compound  symmetry  functional  magnitude of the valence-band spin splitting [meV]  spin-splitting energy ΔE (CB) [meV]
Rb2BaP4O12  I-4, tetragonal  r²SCAN + SOC  23  0.00